Simulation summary

Compound & Symmetry & Method & Result \\
\hline
Ba4SSe3 & R-3m & r²SCAN & unit cell volume (hexagonal axes) 858.9 Å³; number of formula units Z 3 \\
ScInN2 & I41/amd & PBEsol & conventional cell volume 190.8 Å³; number of formula units Z 4 \\